amorphous Ca36Mg25Si39 alloy was studied in r2SCAN (remark: a learned potential made the glass), where its mass density equals 2.125 g/cc and its formation energy per atom equals -0.269 eV per atom.
CHCuN7 (space group P2_12_12_1) was studied in r²SCAN+rVV10, where its bulk modulus equals 27 GPa.
Within r²SCAN+rVV10, TiN(100) [Fm-3m]/Be(10-11) [P6_3/mmc], coincidence cell 2 is found to have a work of separation per unit area of 1.71 J/m², a shortest interatomic distance across the interface of 1.74 Å and a work function of the film minus that of the substrate of -2.32 eV.
A neutral Pd vacancy defect (VPd) in Pd3AuP8 (space group R-3) (24-atom supercell, referenced to the pure elements) was studied in BEEF-vdW (remark: doubtful: it includes the strain energy of another functional's geometry), where its E_f equals 3.47 eV.
Within PBEsol, Cd2Pb4Se3S3 (space group P1) is found to have a computed bandgap energy of 0.75 eV.
Within r²SCAN+rVV10, Ba3NbP3O (space group Pnma) (temperature: 600 K) is found to have a median phonon MFP for thermal transport of 19 nm, a v_median of heat-carrying phonons of 2.0 km s⁻¹ and a median lifetime of heat-carrying phonons of 8.6 ps.
LiMn3(HSeO3)6(SeO3)2 (space group R-3) (temperature: 300 K) was studied in r²SCAN+U, where its phononic part of the thermal conductivity for heat flow along the crystallographic a axis equals 1.4 W/(m K) and its b-axis lattice thermal conductivity equals 1.4 W/(m K).
Within r2SCAN, HfZr2Ni2AuZn3 (space group Amm2) is found to have an electric field gradient (EFG) Vzz at zirconium nuclei of 2.72 ×10²¹ V/m² and a quadrupole asymmetry parameter for zirconium of 0.26.
AgSb2F12 (space group P-1) was studied in r²SCAN+rVV10 and HSE06, where its high-frequency dielectric constant equals 2.29, its ionic contribution to the dielectric constant equals 2.49, its index of refraction (n) equals 1.51, its Δn equals 0.091, its below-bandgap Fresnel reflectance equals 0.042 and its optical polarizability equals 14.7 Å³ per formula unit.
Within r2SCAN, Eu2Co12P7 (space group P-6) is found to have an average atomic basin volume of europium from Bader analysis of 15.3 Å3, an average atomic basin volume of cobalt from Bader analysis of 10.4 Å3 and an average atomic basin volume of phosphorus from Bader analysis of 14.0 Å3.
Within PBEsol, Ca2Ir4ZnGe3 (space group P-4m2) is found to have an electronic DOS in a window of about ±0.4 eV centered on the Fermi energy of 0.376 states/eV per atom.
Im-3m W(111) on R-3m Th3N4(0001) was studied in r²SCAN+rVV10, where its shortest interatomic distance across the interface equals 1.96 Å and its dipole-induced potential shift at the interface equals 1.21 eV.
LuAg16B15Se32 (space group I-4) was studied in r²SCANh, where its ρ equals 6.08 g/cc and its decomposition energy (negative if stable) equals 76 meV per atom.
Within HSEsol, Y3Fe5O12 (space group Ia-3d) is found to have a computed bandgap energy of 3.07 eV. Experiment gives it a band gap of 3.0 eV.
Within PBEsol+U, Sc substituting for La (ScLa) in La2NiO4 (space group Cmce) (dopant: Sc, 25%) is found to have a total spin moment ms of the cell of 4 μ_B and a maximum spin magnetic moment on a single atom of 1.743 μ_B.
Within r²SCAN+U, Ba3CeV2O9 (space group C2) is found to have an electron density-of-states effective mass of 12 m_e, an electron effective density of states (Nc) at 300 K of 9.8e+20 cm⁻³, an energy distance to the next-lowest conduction band with the same spin orientation of 0.00 eV, a valence-band hole effective mass of 15 m_e, a hole DOS mass mdh of 12 m_e and an effective density of states in the valence band at 300 K of 1.1e+21 cm⁻³.